First-principles data

1. CaSnCl4 (C2/m): r²SCAN+rVV10 depth of the monolayer valence band maximum below the vacuum level 6.91 eV, electron affinity of an isolated layer 3.48 eV, overall nucleus-to-nucleus thickness of the 2D sheet 2.95 Å, lattice strain on going from bulk to free-standing monolayer -0.3 %, layer-to-layer distance in the crystal 5.72 Å, minimum interatomic separation between neighbouring layers 3.65 Å